r²SCAN run on Nb2TeO8 in C2/m, #12 finished: highest polar longitudinal optical phonon frequency = 952 1/cm